{"formula": "tetragonal Ba1 F1 Ge1 In1", "sg": "P4/nmm", "case": "temp. 300 K", "xc": "r2SCAN+rVV10", "frequency ω at which the normalized cumulative κL of 100 nm grains reaches 50% [1/cm]": 52, "frequency ω at which the normalized cumulative κL of 100 nm grains reaches 90% [1/cm]": 111}
{"formula": "monoclinic Ga1 O4 V1", "sg": "C2/m", "case": "temp. 300 K", "xc": "r2SCAN meta-GGA", "frequency ω at which the normalized cumulative κL of 100 nm grains reaches 50% [1/cm]": 121, "frequency ω at which the normalized cumulative κL of 100 nm grains reaches 90% [1/cm]": 480}
{"formula": "HfZrS6", "sg": "Pm", "case": "at 300 K", "xc": "r2SCAN+rVV10", "frequency ω at which the normalized cumulative κL of 100 nm grains reaches 50% [1/cm]": 76, "frequency ω at which the normalized cumulative κL of 100 nm grains reaches 90% [1/cm]": 173}
{"formula": "ThCl4", "sg": "I41/a", "case": "at 600 K", "xc": "r2SCAN+rVV10", "frequency ω at which the normalized cumulative κL of 100 nm grains reaches 50% [1/cm]": 32, "frequency ω at which the normalized cumulative κL of 100 nm grains reaches 90% [1/cm]": 97}
{"formula": "monoclinic As1 In3 P2", "sg": "Cc", "case": "temp. 300 K", "xc": "r2SCAN+rVV10", "frequency ω at which the normalized cumulative κL of 100 nm grains reaches 50% [1/cm]": 54, "frequency ω at which the normalized cumulative κL of 100 nm grains reaches 90% [1/cm]": 118}
{"formula": "Cu2HgGeSe2S2", "sg": "Fmm2", "case": "at 300 K", "xc": "r2SCAN meta-GGA", "frequency ω at which the normalized cumulative κL of 100 nm grains reaches 50% [1/cm]": 44, "frequency ω at which the normalized cumulative κL of 100 nm grains reaches 90% [1/cm]": 102}
{"formula": "orthorhombic Cu2 O5 Y2", "sg": "Pnma", "case": "temp. 300 K", "xc": "r2SCAN meta-GGA", "frequency ω at which the normalized cumulative κL of 100 nm grains reaches 50% [1/cm]": 65, "frequency ω at which the normalized cumulative κL of 100 nm grains reaches 90% [1/cm]": 182}
{"formula": "Ba8Te4Se3S", "sg": "R-3m", "case": "at 300 K", "xc": "r2SCAN+rVV10", "frequency ω at which the normalized cumulative κL of 100 nm grains reaches 50% [1/cm]": 47, "frequency ω at which the normalized cumulative κL of 100 nm grains reaches 90% [1/cm]": 86}
{"formula": "Mg3N2", "sg": "Ia-3", "case": "at 300 K", "xc": "r2SCAN meta-GGA", "frequency ω at which the normalized cumulative κL of 100 nm grains reaches 50% [1/cm]": 125, "frequency ω at which the normalized cumulative κL of 100 nm grains reaches 90% [1/cm]": 270}
{"formula": "cubic Ag1 Al1 Cr4 S8", "sg": "F4̄3m", "case": "temp. 600 K", "xc": "r2SCAN meta-GGA", "frequency ω at which the normalized cumulative κL of 100 nm grains reaches 50% [1/cm]": 60, "frequency ω at which the normalized cumulative κL of 100 nm grains reaches 90% [1/cm]": 207}
{"formula": "Zn3P2S8", "sg": "P-4n2", "case": "at 300 K", "xc": "r2SCAN meta-GGA", "frequency ω at which the normalized cumulative κL of 100 nm grains reaches 50% [1/cm]": 48, "frequency ω at which the normalized cumulative κL of 100 nm grains reaches 90% [1/cm]": 79}
{"formula": "monoclinic Al1 Bi1 Se1", "sg": "P2₁/m", "case": "temp. 600 K", "xc": "r2SCAN+rVV10", "frequency ω at which the normalized cumulative κL of 100 nm grains reaches 50% [1/cm]": 38, "frequency ω at which the normalized cumulative κL of 100 nm grains reaches 90% [1/cm]": 155}
{"formula": "tetragonal O5 Te2 Ti2 Y2", "sg": "I4/mmm", "case": "temp. 300 K", "xc": "r2SCAN+rVV10", "frequency ω at which the normalized cumulative κL of 100 nm grains reaches 50% [1/cm]": 77, "frequency ω at which the normalized cumulative κL of 100 nm grains reaches 90% [1/cm]": 330}
{"formula": "monoclinic Ca1 F5 Ti1", "sg": "C2/c", "case": "temp. 300 K", "xc": "r2SCAN+U", "frequency ω at which the normalized cumulative κL of 100 nm grains reaches 50% [1/cm]": 106, "frequency ω at which the normalized cumulative κL of 100 nm grains reaches 90% [1/cm]": 407}
{"formula": "monoclinic As1 Cu3 S1 Se3", "sg": "Cm", "case": "temp. 300 K", "xc": "r2SCAN meta-GGA", "frequency ω at which the normalized cumulative κL of 100 nm grains reaches 50% [1/cm]": 44, "frequency ω at which the normalized cumulative κL of 100 nm grains reaches 90% [1/cm]": 94}
{"formula": "monoclinic Sn1 Te4 Y4", "sg": "C2/m", "case": "temp. 600 K", "xc": "r2SCAN+rVV10", "frequency ω at which the normalized cumulative κL of 100 nm grains reaches 50% [1/cm]": 50, "frequency ω at which the normalized cumulative κL of 100 nm grains reaches 90% [1/cm]": 115}
{"formula": "YCuO3", "sg": "Pnma", "case": "at 600 K", "xc": "r2SCAN meta-GGA", "frequency ω at which the normalized cumulative κL of 100 nm grains reaches 50% [1/cm]": 98, "frequency ω at which the normalized cumulative κL of 100 nm grains reaches 90% [1/cm]": 303}
{"formula": "BaSrMgTe3", "sg": "Pnma", "case": "at 600 K", "xc": "r2SCAN+rVV10", "frequency ω at which the normalized cumulative κL of 100 nm grains reaches 50% [1/cm]": 38, "frequency ω at which the normalized cumulative κL of 100 nm grains reaches 90% [1/cm]": 90}
{"formula": "monoclinic Bi3 In1 Mo2 O12", "sg": "C2/c", "case": "temp. 300 K", "xc": "r2SCAN meta-GGA", "frequency ω at which the normalized cumulative κL of 100 nm grains reaches 50% [1/cm]": 43, "frequency ω at which the normalized cumulative κL of 100 nm grains reaches 90% [1/cm]": 334}
{"formula": "cubic Cr2 Mn1 O4", "sg": "Fd3̄m", "case": "temp. 600 K", "xc": "r2SCAN+U", "frequency ω at which the normalized cumulative κL of 100 nm grains reaches 50% [1/cm]": 111, "frequency ω at which the normalized cumulative κL of 100 nm grains reaches 90% [1/cm]": 294}
{"formula": "monoclinic O6 Si2 Ti1", "sg": "C2/c", "case": "temp. 600 K", "xc": "r2SCAN meta-GGA", "frequency ω at which the normalized cumulative κL of 100 nm grains reaches 50% [1/cm]": 123, "frequency ω at which the normalized cumulative κL of 100 nm grains reaches 90% [1/cm]": 556}
{"formula": "orthorhombic Nd1 S3 Yb1", "sg": "Cmcm", "case": "temp. 300 K", "xc": "r2SCAN meta-GGA", "frequency ω at which the normalized cumulative κL of 100 nm grains reaches 50% [1/cm]": 65, "frequency ω at which the normalized cumulative κL of 100 nm grains reaches 90% [1/cm]": 144}
{"formula": "orthorhombic F1 O1 Y1", "sg": "Pnma", "case": "temp. 300 K", "xc": "r2SCAN meta-GGA", "frequency ω at which the normalized cumulative κL of 100 nm grains reaches 50% [1/cm]": 120, "frequency ω at which the normalized cumulative κL of 100 nm grains reaches 90% [1/cm]": 274}
{"formula": "C2HN3", "sg": "Cmc21", "case": "at 600 K", "xc": "r2SCAN meta-GGA", "frequency ω at which the normalized cumulative κL of 100 nm grains reaches 50% [1/cm]": 262}
{"formula": "monoclinic Ba1 Ca1 Co1 N2", "sg": "C2/m", "case": "temp. 300 K", "xc": "r2SCAN meta-GGA", "frequency ω at which the normalized cumulative κL of 100 nm grains reaches 50% [1/cm]": 58, "frequency ω at which the normalized cumulative κL of 100 nm grains reaches 90% [1/cm]": 144}
{"formula": "tetragonal Mn1 Na1 P1", "sg": "P4/nmm", "case": "temp. 600 K", "xc": "r2SCAN meta-GGA", "frequency ω at which the normalized cumulative κL of 100 nm grains reaches 50% [1/cm]": 78, "frequency ω at which the normalized cumulative κL of 100 nm grains reaches 90% [1/cm]": 164}
{"formula": "orthorhombic F5 O2 Y3", "sg": "Pnma", "case": "temp. 600 K", "xc": "r2SCAN meta-GGA", "frequency ω at which the normalized cumulative κL of 100 nm grains reaches 50% [1/cm]": 76, "frequency ω at which the normalized cumulative κL of 100 nm grains reaches 90% [1/cm]": 213}
{"formula": "orthorhombic La1 O3 Tm1", "sg": "Pnma", "case": "temp. 300 K", "xc": "r2SCAN meta-GGA", "frequency ω at which the normalized cumulative κL of 100 nm grains reaches 50% [1/cm]": 62, "frequency ω at which the normalized cumulative κL of 100 nm grains reaches 90% [1/cm]": 285}
{"formula": "monoclinic Ba2 Bi1 O6 Y1", "sg": "C2/m", "case": "temp. 300 K", "xc": "r2SCAN meta-GGA", "frequency ω at which the normalized cumulative κL of 100 nm grains reaches 50% [1/cm]": 86, "frequency ω at which the normalized cumulative κL of 100 nm grains reaches 90% [1/cm]": 282}
{"formula": "orthorhombic As1 Ca3 N1", "sg": "Pnma", "case": "temp. 300 K", "xc": "r2SCAN meta-GGA", "frequency ω at which the normalized cumulative κL of 100 nm grains reaches 50% [1/cm]": 145, "frequency ω at which the normalized cumulative κL of 100 nm grains reaches 90% [1/cm]": 396}
{"formula": "monoclinic CeH₂CP₂O₆", "sg": "C2/m", "case": "temp. 600 K", "xc": "r2SCAN+U", "frequency ω at which the normalized cumulative κL of 100 nm grains reaches 50% [1/cm]": 58}
{"formula": "triclinic Br2 Nb1 S2", "sg": "P1̄", "case": "temp. 600 K", "xc": "r2SCAN+rVV10", "frequency ω at which the normalized cumulative κL of 100 nm grains reaches 50% [1/cm]": 48, "frequency ω at which the normalized cumulative κL of 100 nm grains reaches 90% [1/cm]": 104}